Calculated properties

crystal  space group  theory  small-sphere absorption in water over the 400–700 nm range [μm²/μm³]  small-sphere absorption in water over the 700–1350 nm range [μm²/μm³]
D03 Fe3Ga  -  DFT-r2SCAN  17  6.3
Hf2Fe3Ir  P63/mmc  DFT-r2SCAN  12  3.5
Ti2 Zr1  Cmcm  DFT-r2SCAN  12  3.9
B1 Co1 In1 Rh2  P4/mmm  DFT-r2SCAN  17  3.6
Pd2 Sn1 Ti2  R-3m  DFT-r2SCAN  13  4.5
C2 Hf4 Sn1 Zn1  P-6m2  DFT-r2SCAN  18  5.7
Co4 Fe3 Ge2  P-3m1  DFT-r2SCAN  15  7.0
Au1 Sb1 Sr1  P6_3/mmc  r²SCAN+rVV10  13  2.1
Na6AgBr8  Fm-3m  r²SCAN+rVV10  4.5  4.5
NdIr2Si2  I4/mmm  DFT-r2SCAN  18  5.6
ZrTaC  C2/m  DFT-r2SCAN  14  5.9
Ag4 S5 Sb1  I4/m  DFT-r2SCAN  18  15
TiRhSi  Pnma  DFT-r2SCAN  13  3.7
In4 Ir1 Mg1  I4/mcm  DFT-r2SCAN  12  6.1
Hf3 N1 Rh1  Cmcm  DFT-r2SCAN  18  4.6
HoReB4  Pbam  DFT-r2SCAN  12  5.0
Ag4 In1 Zn4  I4/mmm  DFT-r2SCAN  12  1.8
LaScNi2Ge2  P-3m1  DFT-r2SCAN  15  7.6
Al5 Ba5 Bi1  P-6m2  DFT-r2SCAN  15  4.4
Ho2Sb5  P21/m  r²SCAN+rVV10  12  4.0
Sc3 Te4  Pbam  r²SCAN+rVV10  11  4.3
Ge1 In1 Y1  Cmcm  DFT-r2SCAN  12  3.8
Mn3Pt  P-4m2  DFT-r2SCAN  12  4.8
NiAs-type ZrTe  P63/mmc  DFT-r2SCAN  18  5.5